Simulation summary

crystal & space group & functional & remark & result \\
\hline
CdInPd$_3$Si & #160 & PBEsol+DMFT & - & max. long-lived d moment (PM state) 0.017 μ_B; maximum instantaneous local moment of a d shell 0.659 μ_B; QP mass enhancement 1.014 \\
amorphous Ge23Se68Te9 & - & r2SCAN+rVV10 & a learned potential made the glass & vibrational specific heat (harmonic, T = 500 K) 0.298 J/g·K; vibrational specific heat (harmonic, T = 600 K) 0.300 J/g·K \\